First-principles data

Calculations on a random substitutional alloy of YV0.5P0.5O4 (space group #141) with hybrid DFT (HSE06) yield a gaps to the conduction edge at other points (near k = (0, 0, 0.19)) of 4.82 eV and a gaps to the conduction edge at other points (near k = (0.36, 0.36, 0)) of 5.18 eV.

Calculations on a random substitutional alloy of Ti0.487Zr0.513S2 (space group #164) with hybrid DFT (HSE06) yield a gaps to the conduction edge at other points (near k = (0, 0.35, 0.33)) of 1.35 eV.

With hybrid DFT (HSE06), we obtain for a random substitutional alloy of Mo(S0.8855Se0.1145)2 (space group #160) a gaps to the conduction edge at other points (near k = (0.33, 0.34, 0.5)) of 1.45 eV and a gaps to the conduction edge at other points (near k = (0.18, 0.18, 0)) of 1.49 eV.

Calculations on a random substitutional alloy of CuAl0.367Sc0.633O2 (space group #194) with hybrid DFT (HSE06) yield a gaps to the conduction edge at other points (Γ) of 3.66 eV.

With hybrid DFT (HSE06), we obtain for a random substitutional alloy of Mo(S0.1145Se0.8855)2 (space group #160) a gaps to the conduction edge at other points (near k = (0.33, 0.34, 0.5)) of 1.50 eV and a gaps to the conduction edge at other points (near k = (0.33, 0.33, 0)) of 1.51 eV.

With hybrid DFT (HSE06), we obtain for a random alloy of Mo0.256W0.744S2 (space group R3m) a gaps to the conduction edge at other points (near k = (0.18, 0.18, 0)) of 1.57 eV.

With hybrid DFT (HSE06), we obtain for a random substitutional alloy of Sc3.75As0.25C3 (space group #220) a gaps to the conduction edge at other points (near k = (0.44, 0.02, 0)) of 1.34 eV, a gaps to the conduction edge at other points (near k = (0.31, 0.14, 0)) of 1.40 eV, a gaps to the conduction edge at other points (near k = (0.74, 0.26, 0.26)) of 1.40 eV and a gaps to the conduction edge at other points (near k = (0.92, 0.08, 0.08)) of 1.42 eV.